Simulation summary

* tetragonal Y2TaRh4Ge3 (space group P-4m2): DFT (r2SCAN) field gradient Vzz (Y) -2.26 ×10²¹ V/m², field gradient's asymmetry (Y) 0.69, field gradient Vzz (Ta) 7.79 ×10²¹ V/m², field gradient's asymmetry (Ta) 0.00, quadrupole coupling size (Ta) 597 MHz, highest NQR line (Ta) 128 MHz